Computed values

With DFT-PBE, we obtain for CeRh (space group Pm3̄m, no. 221) a net magnetization of 0.28 Bohr magnetons per atom.
With DFT-r2SCAN, we obtain for CsCuSeO₃ (space group P2₁/m, no. 11) a V/N of 19.9 A^3/atom.
Calculations on SrMgSbH (space group P3m1) (temperature: 600, doping: 20) with a relaxation time of 10 fs in r2SCAN with spin-orbit coupling yield a power factor S²σ at optimal electron doping at 600 K for a relaxation time of 10 fs of 51.6 μW/(cm K²) and a p-type power factor maximised over carrier concentration at 600 K for a 10 fs scattering time of 19.4 μW/(cm K²).
Calculations on TcO2F3 (space group P21/c) with r2SCAN+rVV10 yield a formation energy of -1.92 eV per atom.
With DFT-r2SCAN, we obtain for Tb2Pd2In (space group P4/mbm) a formation energy of -0.95 eV per atom.
Calculations on Mg₇Ni₂O₁₀ (space group P4/mmm, no. 123) (double counting: following, kelvin: 600) with PBEsol+DMFT at 600 K yield a spectral weight on magnetic ions normalised to the total at the poorer edge of the DMFT energy gap, assigned 0 if there is no gap or a broad band sets it of 0.0 %.
With DFT-PBE, we obtain for LaPtBC (space group P4/nmm, no. 129) a theoretical density of 9.65 g/cm³, an E_hull (compound itself excluded from the hull) of 182 meV/atom, an E_coh of 6.48 eV per atom and a density of states at the Fermi energy of 0.18 per eV per atom.
Calculations on Li₂CoS₂ (space group P4̄m2, no. 115) with DFT-r2SCAN yield a V/N of 16.4 A^3/atom.
With r2SCAN+rVV10, we obtain for Lu₃Zn₂P₃S₂ (space group R3m, no. 160) (ISPIN = 1) a bulk modulus of 87 GPa.
With r2SCAN+U, we obtain for V3O3F2 (space group C2/c) a net magnetization of 0.25 Bohr magnetons per atom.
Calculations on wolframite InTaO₄ (space group P2/c, no. 13) (temperature: 300, grain: 20) with DFT-r2SCAN yield a lattice thermal conductivity anisotropy ratio κ_max/κ_min at room temperature (BTE, r2SCAN) of 1.64, a coherence fraction κC/(κP + κC) at room temperature from r2SCAN BTE calculations of 3 % and a proportion of heat-carrying phonon scattering due to four-phonon interactions in an r2SCAN BTE calculation at room temperature of 4 %.
Calculations on Na₂Gd₇C₄F₇ (space group R3̄m, no. 166) with DFT-PBE yield a net magnetization of 0.35 Bohr magnetons per atom.
With DFT-r2SCAN, we obtain for Li₄Ni₃CoO₈ (space group C2/m, no. 12) a net magnetization of 0.19 Bohr magnetons per atom.
With rev-vdW-DF2, we obtain for Th₂Pd (space group I4/mcm, no. 140) a calculated energy band gap of 0.00 eV. Experimentally, it has a band gap of 0 eV (C16, a metal, no gap).
With DFT-HSE06, we obtain for Na₂H₂SeS (space group Pmc2₁, no. 26) a calculated min. direct gap of 4.00 eV.
With r2SCAN+U, we obtain for CaNi(SeO₃)₂ (space group P2₁/c, no. 14) a formation energy of -1.57 eV per atom.